First-principles data

* chalcopyrite (copper iron disulfide) (CuFeS2): PBEsol+DMFT (remark: not the ground state) electronic heat capacity coefficient γ 16.920 mJ/(mol K²)
* PdNiSi4 [P4/mmm, No. 123]: PBEsol+DMFT electronic heat capacity coefficient γ 4.506 mJ/(mol K²)
* MnHf4 [Ibam, No. 72], +1% (001) biaxial strain: PBEsol+DMFT electronic heat capacity coefficient γ 22.185 mJ/(mol K²)
* PdRhIr5Cr [P4/mmm, No. 123]: PBEsol+DMFT electronic heat capacity coefficient γ 25.912 mJ/(mol K²)
* ordered Ti0.5Zr0.5GeAs [P4mm, No. 99]: PBEsol+DMFT electronic heat capacity coefficient γ 2.553 mJ/(mol K²)
* InNi2Cu2Sb [Imm2, No. 44], (1+1) SL: PBEsol+DMFT electronic heat capacity coefficient γ 11.178 mJ/(mol K²)
* Ru4WTa [Cmmm, No. 65]: PBEsol+DMFT electronic heat capacity coefficient γ 14.466 mJ/(mol K²)
* PdNiBaP4 [I-4m2, No. 119]: PBEsol+DMFT electronic heat capacity coefficient γ 5.705 mJ/(mol K²)